Computed values

Formula; Symmetry; Theory; Energy above the hull (EAH) [meV/atom]; E_coh per atom [eV/atom]; Density of states at the Fermi energy [per eV per atom]; Sommerfeld parameter γ from the bare DOS at EF [mJ/(mol K²)]; Theoretical density [g/cc]
tetragonal SrCoRhAs2; I-4m2, tetragonal; r2SCAN; 7; 4.29; 0.43; 5.00; 6.84